Computed values

According to PET-OMAD-S (machine-learned potential), GaAlP₂ (R3̄m) ((0001) in-plane biaxial strain of +3%, no out-of-plane cell relaxation) has a lowest optical-branch frequency at the BZ center (negative for an imaginary mode) of 54.35 1/cm. At the r²SCAN+SOC level, SrPtAuIn (R3m) shows a heat of formation of -0.7 eV/atom. At the HSE03 level, C54 titanium digermanide (Fddd) (-0.5% (001) biaxial strain) (remark: without LO-TO splitting) shows a highest optical phonon frequency at Γ of 319 1/cm. According to r²SCAN+SOC, TiHf₂Nb₃C₃ (R3) has a heat of formation of -0.7 eV/atom.